DFT results

Compound  Space group  Functional  Result
Ta4Pd  Fmmm  r2SCAN meta-GGA  volume of the unit cell 346.6 Å³; number of formula units Z 4; volume per atom 17.33 Å³
Cu₂SrF₆  P3̄1m, #162  DFT (PBEsol)  volume of the unit cell 125.1 Å³; number of atoms in the cell 9
Hf2Pt2Se7Te  P3m1  vdW-DF3-opt1  volume of the unit cell 278.8 Å³; number of formula units Z 1
CdZn₃Ge₄N₈  P1, #1  r2SCAN meta-GGA  volume of the unit cell 189.5 Å³; number of formula units Z 1; volume per atom 11.84 Å³